Calculated properties

Cs₂RuCl₄F₂ [No. 139] by HSE → calculated least direct gap 2.35 eV
(10-10) Pd₂BiTe surface [No. 187] by RPA, on RPBE's structures → adsorption energy of CO in the RPA -0.57 eV
Rb₂NiPt₂O₆ [No. 12] by r2SCAN+U → effective density of valence states at 300 K 8.5e+20 per cm³, distance to the next valence band of its spin 0.00 eV, distance to the valence top of the other spin 0.04 eV
MgRh₃Sn₂ [No. 65] by r²SCAN → colour CIELAB (L*) 75, colour CIELAB (a*) 0.00, colour CIELAB (b*) 1, colour CIELAB (C*) 1
potassium bifluoride [No. 166] by r²SCAN → static dielectric constant 5.0
CaMnRhP₂ [No. 119] by r²SCAN → volume 15.9 Å³/atom
AgInZrS₄ [No. 74] by HSE06 + SOC → undoped Seebeck coefficient with scattering by density of states (900 K) -776 μV/K
YPTe [No. 62] by r²SCAN → energy above hull 67 meV/atom, cohesive energy 4.56 eV/atom, density 5.50 g/cm³, formation energy with spin-orbit coupling -1.298 eV/atom
strontium gallate [No. 14], N substitutional on O, site 4e at 0.45 0.14 0.47 by HSE → emission width at 300 K (hole capture at charge -1) 0.77 eV
K₂TlSbI₆ [No. 146] by r2SCAN+rVV10 → nearest neighbours (Sb–I) 3.03 Å, nearest neighbours (Tl–I) 3.34 Å, nearest neighbours (K–I) 3.48 Å
CuHfF7 [P21], (001) surface by r2SCAN+rVV10 → surface semilocal ionisation energy 11.32 eV, surface semilocal electron affinity 9.50 eV
C7H3BrFNO3 [P21] by r2SCAN+rVV10 → field gradient Vzz (N) -2.07 ×10²¹ V/m², field gradient's asymmetry (N) 0.25, quadrupole coupling size (N) 1.02 MHz, highest NQR line (N) 0.831 MHz, field gradient Vzz (Br) 79.4 ×10²¹ V/m², field gradient's asymmetry (Br) 0.15
NiAs-type chromium antimonide by r²SCAN → rms displacement at 298 K (Cr, c) 0.076 Å, rms displacement at 298 K (Cr, perpendicular to c) 0.079 Å, rms displacement at 298 K (Sb, c) 0.086 Å, rms displacement at 298 K (Sb, perpendicular to c) 0.075 Å
ScSbSe₃ [No. 11] by r2SCAN+rVV10 → energy above hull 27 meV/atom, cohesive energy 4.13 eV/atom, density 5.10 g/cm³, formation energy with spin-orbit coupling -1.101 eV/atom
α-Mg₃Sb₂(0001) covered by rhombohedral NaYS₂(10-14), coincidence cell 3 by r2SCAN+rVV10 with HSE06 band edges → valence offset (film less substrate) -2.67 eV, conduction offset (film less substrate) -0.0104 eV
lithium calcium silicate [No. 121] by r²SCAN → field gradient Vzz (Li) 0.29 ×10²¹ V/m², field gradient's asymmetry (Li) 0.00, quadrupole coupling size (Li) 0.281 MHz, highest NQR line (Li) 0.140 MHz, field gradient Vzz (Ca) 1.13 ×10²¹ V/m², field gradient's asymmetry (Ca) 0.00
chalcopyrite silver aluminum selenide, +1% uniaxial strain along [001] by r²SCAN (remark: without LO-TO splitting) → highest zone-center phonon frequency 358 cm-1
NiHfBr₆ [No. 163] by HSE → calculated band gap 3.71 eV
Rb₃(O₂)₂F [No. 71] by r²SCAN → elastic constant (C44) 5.2 GPa, elastic constant (C55) 5.9 GPa, elastic constant (C66) 20.5 GPa
hexagonal MnTe(10-10)/wurtzite-stannite Cu₂MgSiSe₄(010) stack by r2SCAN+rVV10 → work of separation 0.456 J/m², shortest distance across 2.66 Å, interface dipole -0.485 eV
Y2FeAl8 [P4/mmm] by r²SCAN → field gradient Vzz (Y) -0.49 ×10²¹ V/m², field gradient's asymmetry (Y) 0.00, field gradient Vzz (Fe) 0.65 ×10²¹ V/m², field gradient's asymmetry (Fe) 0.00
Fm-3m GeTe(100) on P42/mnm MgF2(100) by r2SCAN+rVV10 with HSE06 band edges → valence offset (film less substrate) 6.88 eV, conduction offset (film less substrate) -2.47 eV
Pd₄Pt [No. 166] by r²SCAN → site moments (Pt) 0.39 μB
MgPd2Sn2 [P-3m1] by r2SCAN, for the best-conducting or the mean polarisation (remark: above a zero of ε1 at 1.39 eV that is too damped to count) → energy of the lowest plasmon for the best-conducting or the mean polarisation 12.53 eV
Tl₂UGeSe₄ [No. 10] by r2SCAN+rVV10 shifted to the HSE06 gap → calculated onset above band gap 0.61 eV, onset of direct absorption at 10 per μm 2.48 eV, direct absorption at 589 nm 0.99 per μm, efficiency of an ideal solar cell 0.5 μm thick by direct absorption 14.2 %
defect chalcopyrite HgGa2S4 [I-4] by derived from r2SCAN and from the RPA on formation and cohesion (on r2SCAN's orbitals) → excess of the RPA's formation energy over the functional's -0.02 eV per atom
ScInF₆ [No. 148], conduction-band electrons by HSE06 + SOC → Seebeck coefficient at 900 K (doping 1e+18 per cm³) -595 μV/K, Seebeck coefficient at 900 K (doping 1e+19 per cm³) -397 μV/K, Seebeck coefficient at 900 K (doping 1e+20 per cm³) -210 μV/K, Seebeck coefficient at 900 K (doping 1e+21 per cm³) -99 μV/K
V12AuSi3 [Pmmm], Mn substituting for V (site 4 of 5), 1 in 24 by GGA-PBEsol → density of states within about 0.4 eV of the Fermi level 1.146 states/eV per atom
Ca₂Rh₃IrSb₄ [No. 115] by r²SCAN → Poisson ratio 0.39, density 8.37 g/cm³, hydrostatic bulk modulus 102 GPa
Zr₄AlC₂ [No. 63] by r²SCAN → shear modulus 100 GPa, Young's modulus 246 GPa, Poisson ratio 0.23, density 5.89 g/cm³, hydrostatic bulk modulus 152 GPa, universal anisotropy index 0.27
orthorhombic Pd₇Se₄(100)/cubic TiN(100) stack by r2SCAN+rVV10 → work of separation 1.68 J/m², shortest distance across 2.03 Å, contact potential 2.30 eV
Sc₂HfIr [No. 63] by r²SCAN → field gradient Vzz (Sc) -2.64 ×10²¹ V/m², field gradient's asymmetry (Sc) 0.65, quadrupole coupling size (Sc) 14.0 MHz, highest NQR line (Sc) 2.87 MHz, field gradient Vzz (Hf) -20.7 ×10²¹ V/m²